Calculated properties

Crystal, Space group, System, expt., Functional, Remark, Result
CaSiF6, Fm-3m, -, -, r²SCAN, without LO-TO splitting, ω_max(Γ) 717 cm^-1
In₇IrVO₈, F4̄3m, -, -, HSE06, -, optical permittivity ε_opt 6.18; index of refraction (n) 2.49; linear birefringence 0.000; optical reflectivity at photon energies below E_g 0.182; optical polarizability 39.9 Å³ per formula unit
CaB₂SiO₆, R3̄, biaxially strained by +2% in the (112̄0) plane, -, HSE06+BSE, -, lowest direct exciton binding energy 1.413 eV; energy of the lowest optically active exciton 6.871 eV; refractive index at 589 nm including excitonic effects 1.781
AgGa₃As₂Te₂, P4̄m2, -, -, BLYP, -, lowest Γ-point phonon frequency excluding acoustic modes (imaginary reported as negative) 31.40 cm^-1
beta-NaFeO2-type LiGaSe₂, -, -, "density 4.24 g/cm³ (single crystal, calculated from X-ray cell)", r²SCAN, -, ρ_calc 4.15 g/cm3; energy above the lowest-energy combination of other phases -81 meV atom⁻¹; cohesive energy E_c 3.42 eV atom⁻¹
ScIr₃B₂, P6̄2m, -, -, "r2SCAN, from the optical spectrum", -, ħω_p (Drude) 3.57 eV
C2H12F6N6Ti, C2/m, +1.2% biaxial strain in the (001) plane, -, rVV10, -, energy relative to the unstrained structure 0.645 meV atom⁻¹; avg. in-plane stress (+ = tension) 0.897 GPa
cubic CaSiO₃ perovskite, -, "cobalt incorporated on the calcium sublattice, 1 in every 7 substituted", -, r2SCAN+rVV10, doubtful: the cell's symmetry or starting geometry may have kept it from a lower structure, substitution energy 6.84 eV
HfSnS4, P3m1, -0.75% biaxial strain in the (0001) plane, -, r2SCAN+D3(BJ), -, strain perpendicular to the (0001) plane 0.444 %
SrGaAlS₄, P4/nbm, -, -, r²SCAN, -, electron–LO-phonon coupling constant α_e 1.39; polaronic binding energy of a conduction electron 48 meV; e⁻ polaron eff. mass 0.52 m0; effective longitudinal optical phonon frequency 34 meV
RhPdSb, P4/nmm, -, -, r²SCAN, -, spectral width of the indefinite-permittivity range 0.00 eV; average imaginary part of the interband relative permittivity (800–2500 nm) 28
Ba₆Ni₂S₃O₅, C2, -, -, PET-OMat-S (machine-learned potential), -, elastic Debye temperature θ_D 223.3 K
ordered Ba₀.₅Sr₁.₅Pd, C2/m, -, -, r2SCAN+rVV10, -, V_zz at the Ba nucleus -5.18 ×10²¹ V/m²; Ba quadrupolar asymmetry parameter η_Q 0.57; unsigned quadrupole coupling constant (QCC) of Ba 29.5 MHz; Ba NQR frequency ν_NQR (highest line) 15.6 MHz
RhPdSi, F-43m, -, -, r²SCAN, -, average QTAIM charge of Rh -0.56 e; average QTAIM charge of Pd -0.47 e; average QTAIM charge of Si 1.04 e
SrCoTeO₅, C2/c, -, -, r2SCAN+U, -, net spin moment 0.00 μ_B/atom
argutite (GeO₂), -, silicon-vacancy pair (Si_Ge–V_Ge), -, r²SCAN, Si_Ge–v_Ge can rearrange into a lower defect; v_Ge can rearrange into a lower defect, association energy (positive if bound) for (Si_Ge–V_Ge)⁻² formed from Si_Ge⁰ + V_Ge⁻² 0.23 eV; association energy (positive if bound) for (Si_Ge–V_Ge)⁻³ formed from Si_Ge⁰ + V_Ge⁻³ 0.18 eV
Ca3Hg, Pnma, -, -, r²SCAN, -, volume per atom 35.1 Å³/atom
rock-salt HgPo, -, -, -, HSE06+D3, -, net spin moment 0.00 μ_B/atom
monolayer WSi2N4 on Ru(11-20), -, -, -, r2SCAN+rVV10, -, work of adhesion W_adh for rigid separation 0.864 J m⁻²; interface distance d 2.28 Å; work function Φ of the contact 4.438 eV; vacuum level shift on adding the 2D layer -0.966 eV
Sr₃Ga₂Si₃, Cmcm, -, -, r²SCAN, -, imaginary part of the dielectric constant due to interband transitions at 3 eV 13; imaginary part of the dielectric constant due to interband transitions at 5 eV 6.3
LiAgV₂O₄F₄, P2/c, -, -, r²SCAN, -, elastic stiffness constant C11 105 GPa; elastic stiffness constant C12 43.7 GPa; elastic stiffness constant C13 52.7 GPa; elastic stiffness constant C22 77.5 GPa; elastic stiffness constant C23 45.7 GPa; elastic stiffness constant C33 146 GPa
Zr2ZnSi2, C2/m, -, -, r²SCAN, -, D(E_F) 0.25 per eV per atom
NiPd₅B (111̄) surface, Cm, -, -, r²SCAN, -, γ_surf 1.61 J m⁻²
Ni₃GaB, P6₃/mmc, -, -, r²SCAN, -, real part of the dielectric function at 633 nm -1.5; imaginary part of the dielectric constant at a wavelength of 633 nm 12